DFT results

BaPdGa3 (I4mm, #107) by LAK => unit-cell volume 232.6 Å³, number of formula units Z 2
HfGe2 (I4/mmm, #139) by r2SCAN => unit-cell volume 106.0 Å³, number of atoms in the cell 6
Cu2O (Pn-3m) by PBEsol => unit-cell volume (6 atoms) 75.80 Å³
NbWRuCu (Pmm2, #25) by r²SCAN+SOC => unit-cell volume 58.88 Å³, number of atoms in the cell 4, volume per atom 14.72 Å³
La2GeTe (R-3m, #166) by r2SCAN => unit-cell volume (hexagonal axes, Z = 3) 396.5 Å³, volume per atom 33.04 Å³
Ta5VCrGa (Pmm2, #25) by PBEsol => unit-cell volume 128.1 Å³, number of atoms in the cell 8
TiCo (Pm-3m, #221) by PBEsol => unit-cell volume 25.42 Å³, number of atoms in the cell 2
MnFeGa2F10 (C2/m, #12) by PBEsol => unit-cell volume 360.9 Å³, number of atoms in the cell 28